Simulation summary

rhombohedral cadmium gallium oxide Cd2Ga2O5 (R3m); vdW-DF3-opt1; conventional cell volume (hexagonal axes) 338.6 Å³; number of formula units Z 3
Ta5MoN6 (Imm2); PET-MAD-S 1.6 (machine-learned potential); conventional cell volume 271.2 Å³; number of formula units Z 2
tetragonal AlIn2AgAs2Te2 (P-4m2); r²SCAN+rVV10; conventional cell volume 232.6 Å³; number of atoms in the cell 8
monoclinic scandium nickel carbide Sc4Ni3C5 (C2/m); r²SCAN; conventional cell volume (Z = 2) 301.0 Å³
monoclinic Mn-Fe-Au-Pd compound MnFeAu4Pd3 (Cm); r²SCAN+rVV10; conventional cell volume 280.2 Å³; number of formula units Z 2
monoclinic Ge3HfO8 (P2/m); r²SCAN; conventional cell volume (12 atoms) 121.2 Å³
hexagonal cesium zinc arsenide CsZnAs (P63/mmc); MS2; conventional cell volume (Z = 2) 182.7 Å³
orthorhombic lanthanum indium nitride La9InN6 (Cmmm); GGA-PBE; conventional cell volume 721.3 Å³; number of formula units Z 2
MnFe6(PO4)8 (P1); r²SCAN+U; conventional cell volume 543.3 Å³; number of formula units Z 1
trigonal Cd2TeSe (P3m1); PBE+D3(BJ); conventional cell volume 128.1 Å³; number of formula units Z 1; volume per atom 32.02 Å³
tetragonal zinc tin oxide ZnSnO2 (P4mm); PBE+D3(BJ); conventional cell volume 67.26 Å³; number of formula units Z 1; volume per atom 16.82 Å³
Ca2ScAg3 (P4/mmm); r²SCAN; conventional cell volume (6 atoms) 138.6 Å³
ZnSnSi2O6 (C2/c); r²SCAN; conventional cell volume (40 atoms) 531.6 Å³
Th3Al2C2 (I4/mmm); r²SCAN; conventional cell volume 295.1 Å³; number of formula units Z 2; volume per atom 21.08 Å³
triclinic mercury molybdenum oxide Hg2MoO5 (P-1); r²SCAN; conventional cell volume 261.3 Å³; number of atoms in the cell 16
tetragonal silver bismuth chromium oxide AgBiCr4O14 (I4); r²SCAN; conventional cell volume 587.2 Å³; number of atoms in the cell 40
tetragonal Ca-Mg-Nb compound CaMg3Nb5 (P4/nmm); r²SCAN; conventional cell volume (72 atoms) 1544 Å³
tetragonal Mn-Fe compound MnFe (P4/mmm); MACE-MPA-0 (machine-learned potential); conventional cell volume (2 atoms) 21.53 Å³; volume per atom 10.77 Å³
α-iron; MEAM (force field); conventional cell volume 23.48 Å³; number of atoms in the cell 2; volume per atom 11.74 Å³
monoclinic strontium cobalt oxide SrCo3O6 (C2); r²SCAN+U; conventional cell volume (Z = 4) 475.6 Å³; volume per atom 11.89 Å³
hexagonal osmium iridium boride OsIrB2 (P-6m2); r²SCAN; conventional cell volume 41.96 Å³; number of formula units Z 1
orthorhombic Sr-Zn-Al compound Sr2ZnAl2 (Immm); r²SCAN; conventional cell volume 270.2 Å³; number of formula units Z 2
rhombohedral K4SeS (R-3m); r²SCAN; conventional cell volume (hexagonal axes) 644.2 Å³; number of atoms in the cell 18
monoclinic Li6GeSi (P21/m); r²SCAN+rVV10; conventional cell volume 236.5 Å³; number of atoms in the cell 16; volume per atom 14.78 Å³
cubic calcium telluride CaTe2 (Pa-3); GGA-PBEsol; conventional cell volume 415.8 Å³; number of formula units Z 4
rhombohedral lithium magnesium chloride LiMgCl3 (R-3); r²SCAN0; conventional cell volume (hexagonal axes) 597.6 Å³; number of atoms in the cell 30
tetragonal Sc4SiGeO10 (I-4m2); MACE-MPA-0 (machine-learned potential); conventional cell volume (32 atoms) 420.0 Å³
orthorhombic tantalum nickel boride TaNiB (Cmcm); optB88-vdW; conventional cell volume (12 atoms) 134.3 Å³
Zn2SSe (P3m1); GGA-PBEsol; conventional cell volume (16 atoms) 332.7 Å³
sanmartinite (zinc tungstate); r²SCAN+rVV10; conventional cell volume 130.1 Å³; number of atoms in the cell 12
cubic La-Ni-Pt compound LaNi7Pt56 (Fm-3m); r²SCAN; conventional cell volume 3876 Å³; number of formula units Z 4
rhombohedral In4HgAs4S (R3m); GGA-PBEsol; conventional cell volume (hexagonal axes, Z = 3) 833.1 Å³